Computed values

At the DFT-HSE06 level, the (1 1 -1) Cs3NaPt2(CN)8·3H2O surface (C2/c) (top layer N, then C, NH, Cs (out of CsC), C, H, Pt (out of PtN), a half layer of C2O2, N (out of PtN), C (out of CsC), Cs, N and H, from the bulk band edges) shows a surface electron affinity of 3.32 eV.